formula; symmetry; system; method; remark; result
tetragonal CS₂ (carbon disulfide); #136; at 4 GPa; SevenNet-0+D3(BJ) (machine-learned potential); doubtful: it relaxed to a cell whose proportions differ from the given one's by over 8%; volume 20.1 Å³/atom
LaCuO2; P63/mmc; temperature: 300; Boltzmann equation in PET-MAD, on a structure that the potential relaxed and DFT didn't; -; "mean lattice thermal conductivity at 300 K by the Boltzmann equation in a learned potential 13.60 W/(m K); lattice thermal conductivity in its best direction at 300 K by the Boltzmann equation in a learned potential 16.30 W/(m K); lattice thermal conductivity in its worst direction at 300 K by the Boltzmann equation in a learned potential 12.25 W/(m K); ratio of the best direction's lattice thermal conductivity to the worst's at 300 K by the Boltzmann equation in a learned potential 1.33; mean lattice thermal conductivity with one isotope of each element at 300 K by the Boltzmann equation in a learned potential 13.67 W/(m K); mean width of the phonons, as a share of their frequency, at 300 K by the Boltzmann equation in a learned potential 2.44 %"
orthorhombic W₆MoCr; #65; -; DFT (r2SCAN); -; energy of formation 0.07 eV/atom
tetragonal Sc₃PdO; #140; -; DFT (r2SCAN); -; "nearest neighbours (Sc–O) 2.21 Å; nearest neighbours (Sc–Pd) 2.75 Å"